Task: estimate the hybrid DFT (HSE06) result for CsRbSn2As2 (P3m1).
Answer: computed least direct gap 0.72 eV, computed band gap with spin-orbit coupling 0.66 eV and computed least direct gap with spin-orbit coupling 0.70 eV

Q: What does hybrid DFT (HSE06) give for BaMgGe (P213)?
A: The computed least direct gap is 1.35 eV and the computed band gap with spin-orbit coupling is 0.82 eV.

Q: What does HSE06+D3 give for Tl2B2Se7 (C2/c)?
A: The computed least direct gap is 2.13 eV, the density is 5.82 g/cm³ and the energy above competing phases is 1 meV/atom.

Q: What does hybrid DFT (HSE06) give for scheelite-type RbTcO4 (I41/a)?
A: The computed least direct gap is 4.93 eV and the computed band gap with spin-orbit coupling is 4.93 eV.